Calculated properties

corundum (Al2O3), Mg_Al–V_Al
functional: HSE06 hybrid DFT
remark: Mg_Al–v_Al(-4) may not be converged; Mg_Al–v_Al can rearrange into a lower defect; v_Al can rearrange into a lower defect
binding energy (positive if they attract) (Fermi level at mid-gap): -1.12 eV
binding energy (positive if they attract) (Fermi level at the conduction band's bottom): -1.12 eV

zincblende InP (F-43m), Be_In–Cd_In
functional: HSE06 hybrid DFT
binding energy (positive if they attract) (Be_In(-1) + Cd_In(-1) → Be_In–Cd_In(-2)): -0.27 eV